Task: estimate the HSE06 result for RbF3 (P212121).
Answer: theoretical least direct gap 4.34 eV

Task: estimate the DD-RSH-CAM with spin-orbit coupling result for CdI2-type hafnium disulfide.
Answer: theoretical excess of the least direct gap over the band gap by DD-RSH-CAM 0.92 eV

Task: estimate the r²SCAN result for ordered IrGa0.5Al1.5 (#26).
Answer: reflectance (450 nm) 41 %, reflectance (550 nm) 43 %, reflectance (633 nm) 44 % and reflectance (650 nm) 43 %

Task: estimate the r²SCAN result for zinc pyroarsenate (Zn2As2O7) (#12).
Answer: elastic constant (C44) 60.7 GPa, elastic constant (C55) 46.0 GPa, elastic constant (C66) 10.9 GPa, elastic constant (C15) 35.6 GPa, elastic constant (C25) 11.8 GPa and elastic constant (C35) 11.9 GPa

Task: estimate the r2SCAN with HSE06 band edges result for Sr on AlAs(001) (remark: this method failed a lab check: a barrier's change between two contacts on one III–V crystal; this method failed a lab check: a barrier's change between two nitrides or other such compounds on Si or Ge).
Answer: electron barrier 0.53 eV and hole barrier 1.46 eV

Q: What does r²SCAN give for B6CeCr2 (#71)?
A: The electrons per atom (filled shells, B 2p) is 2.4 and the band centre from the Fermi level (filled shells, B 2p) is -4.92 eV.

Task: estimate the HSE06 result for a Rb monovacancy in BaO9RbScSi3 (#14) (remark: further charges may be stable).
Answer: transition level above valence band (0/-1) 0.66 eV and transition level below conduction band (0/-1) 5.84 eV

Q: What does r2SCAN+rVV10 give for ordered Hg0.5Cd0.5S (#115)?
A: The bulk over shear modulus is 4.33, the longitudinal sound speed is 3.63 km/s, the transverse sound speed is 1.53 km/s, the mean sound speed is 1.73 km/s, the Debye temperature is 175 K and the minimum lattice thermal conductivity is 0.43 W/(m K).

Q: What does PET-OMAD-S (machine-learned potential) give for substitutional Ca on the Y site in Al3Cu2Y (#191) (1 out of 6)?
A: The substitution energy is 0.78 eV.

Q: What does r2SCAN+rVV10 give for TaCu3Po2Se2 (Cmm2)?
A: The energy above hull is 59 meV/atom, the cohesive energy is 4.18 eV/atom, the density is 7.95 g/cm³ and the formation energy with spin-orbit coupling is -0.255 eV/atom.

Q: What does r²SCAN give for SnZn2 (#44)?
A: The reflectance (450 nm) is 76 %, the reflectance (550 nm) is 74 %, the reflectance (633 nm) is 75 % and the reflectance (650 nm) is 75 %.

Task: estimate the r²SCAN result for BiGa2Pt2 (#139) (remark: metallic, and in good metals electrons carry most of the heat).
Answer: bulk over shear modulus 3.48, longitudinal sound speed 3.58 km/s, transverse sound speed 1.63 km/s, mean sound speed 1.84 km/s, Debye temperature 207 K and minimum lattice thermal conductivity 0.54 W/(m K)

Q: What does r2SCAN+rVV10 give for B2Br15Tb10 (#2)?
A: The permittivity at 633 nm (ε1) is 5.5 and the permittivity at 633 nm (ε2) is 3.9.

Task: estimate the r²SCAN result for AlGaSnTa5 (#69).
Answer: mean interband ε2 from 800 to 2500 nm 33

Q: What does r²SCAN give for the Au/InAlP2(110) metal-semiconductor junction?
A: The interface energy is 0.554 J/m².

Task: estimate the r²SCAN result for Cu2OSc6 (#12).
Answer: density 4.16 g/cm³, energy above competing phases 60 meV/atom, cohesive energy 4.70 eV/atom and states at Fermi level 0.76 per eV per atom

Q: What does SevenNet-0 (machine-learned potential) give for Fe3Si2W (#123) (uniaxially strained by +1.5% along [100], zero transverse strain)?
A: The lowest optical phonon at the zone centre (negative if imaginary) is 94.47 cm⁻¹.

Task: estimate the PET-OMAD-S (machine-learned potential) result for Ag2Bi2CaLi2 (#166).
Answer: shear modulus (Hill average) 19.58 GPa, Young's modulus (Hill average) 50.59 GPa, elastic constant C11 90.43 GPa, elastic constant C12 32.51 GPa, elastic constant C13 17.69 GPa and elastic constant C33 59.73 GPa

Task: estimate the r²SCAN result for C2CrSc2 (#12).
Answer: electrons per atom (filled shells, Sc 3d) 1.7, electrons per atom (filled shells, Cr 3d) 5.0, band centre from the Fermi level (filled shells, Cr 3d) -2.47 eV, electrons per atom (filled shells, C 2p) 3.4 and band centre from the Fermi level (filled shells, C 2p) -2.99 eV

Q: What does r²SCAN give for Ba3CoON2 (P4/mmm)?
A: The net magnetic moment is 0.00 μB/atom.

Task: estimate the r²SCAN result for As2FeMn (#12).
Answer: volume 16.2 Å³/atom

Task: estimate the r2SCAN+rVV10 result for GaMg2NaTe4 (#121).
Answer: net magnetic moment 0.00 μB/atom

Q: What does r²SCAN give for Ga5Si2Y4 (#10)?
A: The plasma frequency is 3.68 eV, the rms Fermi velocity is 4.84 ×10⁵ m/s, the resistivity times mean free path is 18.8 ×10⁻¹⁶ Ω m², the lowest plasma frequency is 3.52 eV, the highest plasma frequency is 3.92 eV and the resistivity times mean free path along best axis is 17.5 ×10⁻¹⁶ Ω m².

Task: estimate the HSE06 result for Cr2O24P6Ti3V (#1).
Answer: sizes of the largest moments within atomic spheres (Cr) 3.27 μB, sizes of the largest moments within atomic spheres (V) 1.52 μB and sizes of the largest moments within atomic spheres (Ti) 0.68 μB